{"compound": "ScPSe", "space_group": "I4/mmm", "method": "SOGGA11", "formation enthalpy [eV/atom]": -1.35}